Calculated properties

Pa₂Os₆B (Fm-3m) was studied in r2SCAN+rVV10, where its bulk modulus B equals 294 GPa.
ThFe₂SiC (Cmcm) was studied in GGA-PBEsol, where its shear modulus equals 94 GPa and its tensile modulus equals 243 GPa.
Within r²SCAN, YRu₂Al₁₀ (Cmcm) is found to have an unscreened intraband plasma energy of 2.21 eV, a smallest principal value of unscreened ħω_p of 2.04 eV, a lowest plasmon excitation energy of 17.14 eV, a solar absorptance αs (opaque) of 43 %, a luminous transmittance T_lum for a 10 nm thin film of 14 % and a hyperbolic bandwidth of 0.00 eV.
An In-on-Ga antisite (In_Ga) in In₃GaO₆ (Ia-3) (at the allowed chemical potentials that minimize its formation energy) was studied in r2SCAN with HSE06 band edges (remark: Its formation energy is below zero at every Fermi level, so either the crystal takes up this defect in bulk, or a competing phase that would limit it isn't listed), where its energy of formation for net charge 0 with the electron chemical potential at the VBM equals -0.27 eV.